compound  space group  case  method  result
tetragonal CuRbO  I4/mmm, no. 139  at 300 K  DFT-r2SCAN  lattice thermal conductivity (κ<sub>l</sub>) along [100] 1.9 W/m-K; κ<sub>lat</sub> (b axis) 1.9 W/m-K; lattice thermal conductivity along the c axis 2.0 W/m-K
monoclinic Gd<sub>4</sub>B<sub>4</sub>O<sub>11</sub>F<sub>2</sub>  C2/c, no. 15  at 600 K  DFT-r2SCAN  κ<sub>ph</sub> 1.3 W/m-K; isotopically pure κ<sub>ph</sub> 1.3 W/m-K; lattice thermal conductivity including grain-boundary scattering (100 nm grains) 1.3 W/m-K; lattice thermal diffusivity α<sub>L</sub> 0.38 mm²/s; constant-volume volumetric heat capacity ρc_v 3.47 MJ/(m³ K); anharmonic phonon line width in % of frequency (heat-capacity-weighted average) 5.8
triclinic CuTa<sub>2</sub>O<sub>6</sub> (copper(II) tantalate)  P-1, no. 2  at 300 K  DFT-r2SCAN  lattice thermal conductivity (κ<sub>l</sub>) along [100] 12 W/m-K; κ<sub>lat</sub> (b axis) 11 W/m-K; lattice thermal conductivity along the c axis 9.6 W/m-K
Ba2Fe2Ti4O13  C2/m  at 600 K  r²SCAN+U  κ<sub>ph</sub> 2.4 W/m-K; isotopically pure κ<sub>ph</sub> 2.4 W/m-K; lattice thermal conductivity including grain-boundary scattering (100 nm grains) 2.1 W/m-K; lattice thermal diffusivity α<sub>L</sub> 0.79 mm²/s; constant-volume volumetric heat capacity ρc_v 3.01 MJ/(m³ K); anharmonic phonon line width in % of frequency (heat-capacity-weighted average) 6.5